| Formula | Space group | System | Functional | Remark | Result |
|---|---|---|---|---|---|
| GaLa<sub>2</sub>NiSi<sub>2</sub> | Imm2, no. 44 | - | r2SCAN meta-GGA | - | L* 74; CIE a* -1; b* 2; C* value in CIELAB color space 2 |
| ordered PtS<sub>0.5</sub>Se<sub>1.5</sub> | Cm, no. 8 | at 4 gigapascals | r2SCAN+D3(BJ) | - | wavenumber of the lowest-lying optical phonon at the Brillouin zone centre (negative if imaginary) 97.84 cm-1 |
| CaI<sub>4</sub>V | P2/m, no. 10 | - | DSH | - | maximum atom-resolved spin moment 2.736 μ_B |
| La2Rh4PtSn3 | P-4m2 | 119Sn Mössbauer spectrum | r2SCAN meta-GGA | - | ⟨δ⟩ relative to CaSnO<sub>3</sub> or SnO<sub>2</sub> 1.71 mm/s |
| Br<sub>2</sub>InRb | R-3m, no. 166 | - | r2SCAN+rVV10 | - | shear elastic modulus 6 GPa; elastic modulus (E) 17 GPa |
| Ta4GeSiC2 | P-6m2 | - | r2SCAN meta-GGA | - | stiffness coefficient c<sub>11</sub> 322 GPa; stiffness coefficient c<sub>12</sub> 160 GPa; stiffness coefficient c<sub>13</sub> 190 GPa; stiffness coefficient c<sub>33</sub> 358 GPa; stiffness coefficient c<sub>44</sub> 205 GPa |
| L12 AlZr<sub>3</sub> | - | - | r2SCANh | - | compression modulus 104 GPa |
| spinel MgS<sub>4</sub>Y<sub>2</sub> | - | interstitial Y (Y<sub>i</sub>), at the defect's most favorable μ limit | r2SCAN with HSE06 band edges | further charges may be stable | defect formation energy E^f for a mid-gap Fermi level -1.62 eV |
| Mo<sub>2</sub>Ta<sub>5</sub> | I4/mmm, no. 139 | - | DFT (PBEsol) | - | C<sub>33</sub> 319.5 GPa; C<sub>44</sub> 58.38 GPa; Poisson's ratio ν<sub>H</sub> in the Hill approximation 0.365; longitudinal sound speed in the polycrystalline material 4.527 km s⁻¹; transverse acoustic velocity v<sub>T</sub> in polycrystalline form 2.088 km s⁻¹; Debye temperature from elastic constants 273.0 K |
| AuCuSe<sub>3</sub> | Pnma, no. 62 | - | r2SCAN meta-GGA | - | cell volume per atom 23 Å3/atom |
| Ag<sub>2</sub>S<sub>2</sub>Sr | P-3m1, no. 164 | - | r2SCAN shifted to the HSE06 gap | - | n<sub>∞</sub> 2.44; high-frequency dielectric constant 5.96; real part of the complex refractive index at 589 nm 2.69; long-wavelength birefringence 0.024; birefringence (λ = 589 nm) 0.118; direct absorption onset at α = 1 μm⁻¹ 1.90 eV |
| Au<sub>5</sub>Cu<sub>6</sub>Pd | Immm, no. 71 | - | r2SCAN meta-GGA | - | stiffness coefficient c<sub>44</sub> 67.1 GPa; stiffness coefficient c<sub>55</sub> 61.2 GPa; stiffness coefficient c<sub>66</sub> 68.0 GPa |
| PuO2(SeO3) | P21/m | - | r2SCAN+rVV10 | - | shortest Se–O distance 1.71 Å; shortest Pu–O distance 1.74 Å |
| rhombohedral CuInO<sub>2</sub>(11-20)/trirutile Bi<sub>2</sub>MgO<sub>6</sub>(110) interface | - | - | r2SCAN+rVV10 | - | work of separation W<sub>sep</sub> 2.11 J/m²; shortest nearest-neighbour distance across the interface 1.83 Å; interfacial dipole -2.67 eV |
| La2Ir5Ge4 | Fmmm | - | r2SCAN meta-GGA | - | resistivity–mean free path product along the worst axis 36.1 ×10⁻¹⁶ Ω m² |
| AgMnO<sub>8</sub>P<sub>2</sub> | C2/m, no. 12 | - | r2SCAN+U | has imaginary modes; may be too low, without LO-TO splitting | max. phonon frequency 1147 cm-1 |
| MoO(HSO4)(SO4) | P21/c | - | r2SCAN+U+rVV10 | - | stiffness coefficient c<sub>46</sub> 6.7 GPa |
| N<sub>3</sub>WY | C2/c, no. 15 | - | r2SCAN meta-GGA | - | average self-force constant of Y 181 N/m; average self-force constant of W 814 N/m; average self-force constant of N 293 N/m |
| Ag2NOF7 | P1 | - | r2SCAN+rVV10 | - | net magnetization 0.0 Bohr magnetons per atom |
| diamond-cubic germanium | - | Al–P defect pair (Al<sub>Ge</sub>–P<sub>Ge</sub>) | HSE06 hybrid DFT | - | net magnetic moment of the defect with charge 0 0 μ_B |
| CdSb<sub>2</sub> | I4<sub>1</sub>22, no. 98 | - | MACE-MPA-0 (machine-learned potential) | - | C<sub>44</sub> 15.48 GPa; Poisson's ratio ν<sub>H</sub> in the Hill approximation 0.328 |
| Fd-3m LaPt2(100) on C2/m As2Te3(001) | - | - | r2SCAN+rVV10 with HSE06 band edges | this method failed a lab check: a barrier's change between two metals on one substrate | n-type barrier height 0.20 eV; p-type barrier height 0.46 eV |
| S<sub>4</sub>SiZn<sub>2</sub> | I-42m, no. 121 | - | B3LYP, of the electrons alone, at long wavelengths | - | optical anisotropy Δn 0.017; refr. index 2.194 |
| Ti2Ni2AlSb | I-42d | - | r2SCAN meta-GGA | - | phonon free energy F<sub>ph</sub>(50 K) 42 meV/atom; phonon free energy F<sub>ph</sub>(100 K) 40 meV/atom; phonon free energy F<sub>ph</sub>(200 K) 28 meV/atom; phonon free energy F<sub>ph</sub>(298 K) 6 meV/atom; phonon free energy F<sub>ph</sub>(600 K) -104 meV/atom; phonon free energy F<sub>ph</sub>(1000 K) -307 meV/atom |